Calculations on Gd3YCd12 (P-6m2) with GGA-PBEsol yield a cell volume per atom of 22.7 Å^3/atom.
With SevenNet-l3i5 (machine-learned potential), we obtain for Al2CsAgO4 (P-6m2) a cell volume per atom of 13.5 Å^3/atom.
With r²SCAN, we obtain for ZnHgGe2O6 (R3) a cell volume per atom of 10.1 Å^3/atom.
Calculations on the Zr-Ni-Pd compound ZrNiPd₂ (P6₃/mmc) with r²SCAN yield a cell volume per atom of 15.0 Å^3/atom.
Calculations on Cs2Li2SiSe4 (P-1) with r²SCAN+rVV10 yield a cell volume per atom of 29.2 Å^3/atom.
With PET-OMat-S (machine-learned potential), we obtain for the mercury zinc cadmium selenide Hg₂ZnCd₃Se₆ (P1) a cell volume per atom of 29.1 Å^3/atom.
With GGA-PBEsol, we obtain for Pt5CuP (P4/mmm) (+0.75% biaxial strain in the (001) plane) a cell volume per atom of 14.7 Å^3/atom.
With r²SCAN, we obtain for the Mn-Ga-Al compound Mn₆Ga₅Al (Cmmm) a cell volume per atom of 14.1 Å^3/atom.
With r²SCAN+rVV10, we obtain for La4SnP2 (I-42d) a cell volume per atom of 28.6 Å^3/atom.
With rVV10, we obtain for CuAu-ordered In₀.₅Ga₀.₅P (P4̄m2) a cell volume per atom of 23.8 Å^3/atom.
With r²SCAN, we obtain for Ti3CuAl3Ge2 (P-62m) a cell volume per atom of 15.2 Å^3/atom.
Calculations on AlGaS₂Se (Cm) (+2.4% [010] uniaxial strain) with LDA yield a cell volume per atom of 21.9 Å^3/atom.